Computed values

Na3Sr2OsO6 in C2/m
functional: r²SCAN
Os spin moment magnitude (with SOC): 1.39 Bohr magnetons

SrCuCmS₃ in Cmcm
functional: r²SCAN
Cm-site μ_spin magnitude (incl. SO coupling): 6.49 Bohr magnetons

FeAgSn₄ intermetallic in I4/mcm
functional: r²SCAN
Fe spin moment magnitude (with SOC): 2.54 Bohr magnetons

Ag1 Ba1 Ce1 Se1 Te2 in Cmcm
functional: r2SCAN+rVV10
Ce spin moment magnitude (with SOC): 1.02 Bohr magnetons

Li3CeU3Se8 in R-3m
functional: r2SCAN+rVV10
Ce spin moment magnitude (with SOC): 0.88 Bohr magnetons
U spin moment magnitude (with SOC): 2.32 Bohr magnetons
net spin magnetisation including spin-orbit coupling: 8.64 μB per formula unit

O7 Re1 Si2 Yb1 in C2
functional: r²SCAN
Yb spin moment magnitude (with SOC): 0.34 Bohr magnetons
Re spin moment magnitude (with SOC): 1.25 Bohr magnetons

La₂TiPd₃Sb₄ (lanthanum titanium palladium antimonide) in P4̄m2
functional: r²SCAN
Ti spin moment magnitude (with SOC): 1.08 Bohr magnetons
net spin magnetisation including spin-orbit coupling: 1.70 μB per formula unit

PbTh₂N₂ (lead thorium nitride) in I4/mmm
functional: r²SCAN
Pb spin moment magnitude (with SOC): 0.00 Bohr magnetons

BaSr₂Np₃N₈ (barium strontium neptunium nitride) in R3m
functional: r²SCAN
Np spin moment magnitude (with SOC): 1.00 Bohr magnetons
net spin magnetisation including spin-orbit coupling: 0.92 μB per formula unit

ordered Na₀.₅Li₁.₅PaS₃ in C2/m
functional: r²SCAN
Pa spin moment magnitude (with SOC): 0.65 Bohr magnetons

Am1 B4 O7 in Pmn2₁
functional: r²SCAN
Am spin moment magnitude (with SOC): 6.21 Bohr magnetons
net spin magnetisation including spin-orbit coupling: 6.87 μB per formula unit

Ta₂Co₂Ir intermetallic in P4/mbm
functional: r²SCAN
Co spin moment magnitude (with SOC): 1.03 Bohr magnetons

CuMnI₄ (copper manganese iodide) in I4̄
functional: r2SCAN+U+rVV10
Cu spin moment magnitude (with SOC): 0.23 Bohr magnetons
Mn spin moment magnitude (with SOC): 4.45 Bohr magnetons
net spin magnetisation including spin-orbit coupling: 4.13 μB per formula unit

Tl₂AuBr₄ (thallium gold bromide) in P4/mmm
functional: r2SCAN+rVV10
Au spin moment magnitude (with SOC): 0.32 Bohr magnetons

InPuF6 in Fm-3m
functional: r2SCAN+U
Pu spin moment magnitude (with SOC): 4.24 Bohr magnetons
net spin magnetisation including spin-orbit coupling: 4.85 μB per formula unit

HfTiSn intermetallic in P4/nmm
functional: r²SCAN
Ti spin moment magnitude (with SOC): 0.82 Bohr magnetons

TaVSi (tantalum vanadium silicide) in P6̄2m
functional: r²SCAN
V spin moment magnitude (with SOC): 1.16 Bohr magnetons
net spin magnetisation including spin-orbit coupling: 1.24 μB per formula unit

Ca3BiO6 in R-3
functional: r²SCAN
O spin moment magnitude (with SOC): 0.16 Bohr magnetons
net spin magnetisation including spin-orbit coupling: 1.00 μB per formula unit

K2Y2UTe6 in C2/m
functional: r2SCAN+rVV10
U spin moment magnitude (with SOC): 2.02 Bohr magnetons

Ti₄MnPt₅ intermetallic in Pmmm
functional: r²SCAN
Ti spin moment magnitude (with SOC): 0.60 Bohr magnetons
Mn spin moment magnitude (with SOC): 3.95 Bohr magnetons
net spin magnetisation including spin-orbit coupling: 1.33 μB per formula unit

CrPd₈Pt₂ intermetallic in C2/m
functional: r²SCAN
Cr spin moment magnitude (with SOC): 3.21 Bohr magnetons
Pd spin moment magnitude (with SOC): 0.13 Bohr magnetons
Pt spin moment magnitude (with SOC): 0.20 Bohr magnetons
net spin magnetisation including spin-orbit coupling: 2.03 μB per formula unit

W₂O₅ (tungsten oxide) in Cmmm
functional: r2SCAN+U
W spin moment magnitude (with SOC): 0.49 Bohr magnetons
net spin magnetisation including spin-orbit coupling: 1.91 μB per formula unit

VMnFeIr in F-43m
functional: r²SCAN
V spin moment magnitude (with SOC): 0.80 Bohr magnetons
Mn spin moment magnitude (with SOC): 3.46 Bohr magnetons
Fe spin moment magnitude (with SOC): 2.27 Bohr magnetons
Ir spin moment magnitude (with SOC): 0.33 Bohr magnetons
net spin magnetisation including spin-orbit coupling: 5.01 μB per formula unit

Tl₃YPu₂S₆ (thallium yttrium plutonium sulfide) in C2/m
functional: r2SCAN+rVV10
Pu spin moment magnitude (with SOC): 4.53 Bohr magnetons